Calculated properties

Formula, Space group, Theory, Interband imaginary permittivity ε″ at 0.5 eV, Interband imaginary permittivity ε″ at 0.75 eV, Interband imaginary permittivity ε″ at 1 eV, Interband imaginary permittivity ε″ at 1.25 eV, Interband imaginary permittivity ε″ at 1.5 eV, Interband imaginary permittivity ε″ at 2 eV
orthorhombic Y3Zn4Ga4, No. 71, r2SCAN, 70, 43, 29, 21, 18, 12